SrIn2As2 (P63/mmc) by r2SCAN meta-GGA => cutoff MFP giving half of the total lattice thermal conductivity at 300 K by the BTE with the r2SCAN meta-GGA 33.8 nm, four-phonon scattering rate of heat-carrying phonons normalized to their total rate at 300 K (Boltzmann equation, r2SCAN functional) 7.2 %
Cu6ZnFe2Si3S12 (I-4) by r2SCAN meta-GGA => cutoff MFP giving half of the total lattice thermal conductivity at 300 K by the BTE with the r2SCAN meta-GGA 157.0 nm, four-phonon scattering rate of heat-carrying phonons normalized to their total rate at 300 K (Boltzmann equation, r2SCAN functional) 11.4 %
Gd4Mo4O11 (Pbam) by r2SCAN meta-GGA => cutoff MFP giving half of the total lattice thermal conductivity at 300 K by the BTE with the r2SCAN meta-GGA 66.2 nm, four-phonon scattering rate of heat-carrying phonons normalized to their total rate at 300 K (Boltzmann equation, r2SCAN functional) 4.1 %
CuSbS (Pnma, orthorhombic) by r2SCAN meta-GGA => cutoff MFP giving half of the total lattice thermal conductivity at 300 K by the BTE with the r2SCAN meta-GGA 61.2 nm, four-phonon scattering rate of heat-carrying phonons normalized to their total rate at 300 K (Boltzmann equation, r2SCAN functional) 16.3 %
SnTe2 (tin ditelluride) (P-3m1, trigonal) by r2SCAN+rVV10 => cutoff MFP giving half of the total lattice thermal conductivity at 300 K by the BTE with the r2SCAN meta-GGA 13.7 nm, four-phonon scattering rate of heat-carrying phonons normalized to their total rate at 300 K (Boltzmann equation, r2SCAN functional) 7.0 %